Simulation summary

[DFT-r2SCAN] Zr6VTe2 (P-62m): energy above hull = 15 meV/atom, cohesive energy = 5.31 eV/atom, states at Fermi level = 0.45 per eV per atom, unenhanced Sommerfeld coefficient = 9.54 mJ/(mol K²), density = 7.21 g/cm³, formation energy with spin-orbit coupling = -0.494 eV/atom
[DFT-r2SCAN] Sr₂CoCuN (P4/mmm): energy above hull = 105 meV/atom, cohesive energy = 3.71 eV/atom, states at Fermi level = 0.45 per eV per atom, unenhanced Sommerfeld coefficient = 5.30 mJ/(mol K²), density = 5.07 g/cm³
[DFT-r2SCAN] Ti₄CSb₂ (Pbam): energy above hull = 53 meV/atom, cohesive energy = 5.16 eV/atom, states at Fermi level = 0.68 per eV per atom, unenhanced Sommerfeld coefficient = 11.27 mJ/(mol K²), density = 6.16 g/cm³, formation energy with spin-orbit coupling = -0.665 eV/atom
[r2SCAN+rVV10] RbGdAgTe₃ (Cmcm): energy above hull = 63 meV/atom, cohesive energy = 3.69 eV/atom, states at Fermi level = 0.62 per eV per atom, unenhanced Sommerfeld coefficient = 8.82 mJ/(mol K²), density = 6.00 g/cm³, formation energy with spin-orbit coupling = -1.063 eV/atom
[DFT-r2SCAN] MnNi₂Au (I4/mmm): energy above hull = 102 meV/atom, cohesive energy = 4.10 eV/atom, states at Fermi level = 0.55 per eV per atom, unenhanced Sommerfeld coefficient = 5.20 mJ/(mol K²), density = 11.75 g/cm³, formation energy with spin-orbit coupling = -0.131 eV/atom
[DFT-r2SCAN] Y₃MnPd₁₂ (P4/mmm): energy above hull = 15 meV/atom, cohesive energy = 4.79 eV/atom, states at Fermi level = 0.56 per eV per atom, unenhanced Sommerfeld coefficient = 21.1 mJ/(mol K²), density = 9.99 g/cm³
[DFT-r2SCAN] Rh₇Pt₅ (C2/m): energy above hull = 3 meV/atom, cohesive energy = 5.56 eV/atom, states at Fermi level = 1.53 per eV per atom, unenhanced Sommerfeld coefficient = 43.3 mJ/(mol K²), density = 16.34 g/cm³, formation energy with spin-orbit coupling = -0.030 eV/atom
[DFT-r2SCAN] RhCuGe₂ (Pmc2₁): energy above hull = 54 meV/atom, cohesive energy = 4.50 eV/atom, states at Fermi level = 0.28 per eV per atom, unenhanced Sommerfeld coefficient = 2.68 mJ/(mol K²), density = 8.66 g/cm³
[DFT-r2SCAN] LiIrSn4 (I4/mcm): energy above hull = 0.0 meV/atom, cohesive energy = 3.91 eV/atom, states at Fermi level = 0.20 per eV per atom, unenhanced Sommerfeld coefficient = 2.88 mJ/(mol K²), density = 8.96 g/cm³, formation energy with spin-orbit coupling = -0.273 eV/atom
[DFT-r2SCAN] Ca₂Ir₂Al₃ (C2/m): energy above hull = 4 meV/atom, cohesive energy = 4.94 eV/atom, states at Fermi level = 0.46 per eV per atom, unenhanced Sommerfeld coefficient = 7.56 mJ/(mol K²), density = 6.50 g/cm³, formation energy with spin-orbit coupling = -0.758 eV/atom
[DFT-r2SCAN] Ag2BiCuF8 (P-1): energy above hull = 59 meV/atom, cohesive energy = 3.39 eV/atom, states at Fermi level = 0.40 per eV per atom, unenhanced Sommerfeld coefficient = 11.3 mJ/(mol K²), density = 6.30 g/cm³, formation energy with spin-orbit coupling = -1.762 eV/atom
[DFT-r2SCAN] YCuGa₄ (Cmcm): energy above hull = 40 meV/atom, cohesive energy = 3.64 eV/atom, states at Fermi level = 0.31 per eV per atom, unenhanced Sommerfeld coefficient = 4.32 mJ/(mol K²), density = 6.86 g/cm³
[DFT-r2SCAN] WNi₂Cu (P4/mmm): energy above hull = 93 meV/atom, cohesive energy = 5.24 eV/atom, states at Fermi level = 0.52 per eV per atom, unenhanced Sommerfeld coefficient = 4.88 mJ/(mol K²), density = 12.61 g/cm³, formation energy with spin-orbit coupling = 0.054 eV/atom
[DFT-r2SCAN] La₆CoRhIr₂ (R3): energy above hull = 87 meV/atom, cohesive energy = 5.31 eV/atom, states at Fermi level = 0.48 per eV per atom, unenhanced Sommerfeld coefficient = 11.4 mJ/(mol K²), density = 7.89 g/cm³, formation energy with spin-orbit coupling = -0.489 eV/atom
[DFT-r2SCAN] ScCo2Al (Fm-3m): energy above hull = 4 meV/atom, cohesive energy = 4.69 eV/atom, states at Fermi level = 0.31 per eV per atom, unenhanced Sommerfeld coefficient = 2.88 mJ/(mol K²), density = 5.99 g/cm³
[DFT-r2SCAN] Fe₄Rh₄Pt₅ (I4/m): energy above hull = 51 meV/atom, cohesive energy = 5.50 eV/atom, states at Fermi level = 0.77 per eV per atom, unenhanced Sommerfeld coefficient = 23.5 mJ/(mol K²), density = 14.55 g/cm³, formation energy with spin-orbit coupling = -0.202 eV/atom